## Al<sub>3</sub>Nb<sub>4</sub>C<sub>6</sub> (space group P6<sub>3</sub>/mmc)
DFT-PBEsol results
unit cell volume: 287.4 Å³
number of atoms in the cell: 26
volume per atom: 11.05 Å³

## Ca2Hg (space group Pnma)
DFT (r2SCAN) results
volume of the conventional unit cell: 373.7 Å³
number of formula units Z: 4
volume per atom: 31.14 Å³

## Zr3Si (space group I4/mmm)
DFT-PBEsol results
volume of the conventional unit cell (Z = 2): 156.4 Å³

## Mg2Zn2Al (space group P4/mbm)
DFT (r2SCAN) results
volume of the unit cell (Z = 2): 180.8 Å³
volume per atom: 18.08 Å³

## nickel diselenide (space group P6<sub>3</sub>/mmc)
r²SCAN+rVV10 results
volume of the unit cell (6 atoms): 121.0 Å³
volume per atom: 20.17 Å³

## BiAgRbCs (space group P2<sub>1</sub>/m)
MACE-MPA-0 (machine-learned potential) results
volume of the conventional unit cell: 340.9 Å³
number of atoms in the cell: 8

## dhcp cobalt metal
DFT-PBE results
unit cell volume: 43.80 Å³
number of atoms in the cell: 4

## titanium monosilicide (space group Fm-3m)
vdW-DF-C09 results
volume of the conventional unit cell: 129.6 Å³
number of formula units Z: 4

## Mg<sub>3</sub>EuGe<sub>3</sub> (space group Cmcm)
DFT (r2SCAN) results
unit cell volume: 625.5 Å³
number of atoms in the cell: 28
volume per atom: 22.34 Å³

## Cd<sub>4</sub>BeSe<sub>2</sub>S<sub>3</sub> (space group C2)
PET-OMAD-S+D3(BJ) (machine-learned potential) results
volume of the unit cell (20 atoms): 453.0 Å³
volume per atom: 22.65 Å³

## BiTaO4 (space group I41/a)
hybrid DFT (HSE06) results
cell volume V: 320.8 Å³
number of atoms in the cell: 24

## tetragonal WSi2 (space group I4/mmm)
DFT-PBE results
cell volume V: 81.93 Å³
number of formula units Z: 2

## ZnMg<sub>2</sub>Li (space group Fm-3m)
PBE+D3(BJ) results
unit cell volume: 271.6 Å³
number of formula units Z: 4

## Hg4CdSeTe4 (space group R3m)
DFT (r2SCAN) results
unit cell volume (hexagonal axes): 1028 Å³
number of atoms in the cell: 30

## zinc-blende aluminum monophosphide (space group F-43m)
HSE06+D3 results
volume of the conventional unit cell (8 atoms): 159.2 Å³

## Li2CdGeBr6 (space group R3)
DFT (r2SCAN) results
volume of the unit cell (hexagonal axes, Z = 3): 786.7 Å³
volume per atom: 26.22 Å³

## TiP-type molybdenum monocarbide
vdW-DF3-opt2 results
unit cell volume (Z = 4): 83.28 Å³

## BaTaO3 (space group Pm-3m)
DFT-PBEsol results
conventional cell volume (Z = 1): 67.66 Å³

## Rb<sub>6</sub>I<sub>2</sub>Br<sub>3</sub> (space group C2/m)
r²SCAN+rVV10 results
cell volume V: 1050 Å³
number of atoms in the cell: 22

## TcW<sub>4</sub>SiB<sub>2</sub> (space group I4/mcm)
DFT (r2SCAN) results
cell volume: 396.5 Å³
number of formula units Z: 4

## Nd<sub>2</sub>SbO<sub>2</sub> (space group I4/mmm)
SevenNet-l3i5 (machine-learned potential) results
unit cell volume: 221.6 Å³
number of formula units Z: 2

## LiCu3 (space group Pm-3m)
DFT (LDA) results
unit cell volume: 43.90 Å³
number of atoms in the cell: 4

## WC-type tantalum(IV) carbide (space group P-6m2)
DFT-PBEsol results
unit cell volume (Z = 1): 22.68 Å³

## AgLa<sub>6</sub>Mg<sub>5</sub> (space group Cmmm)
DFT (r2SCAN) results
unit-cell volume (Z = 2): 739.8 Å³
volume per atom: 30.83 Å³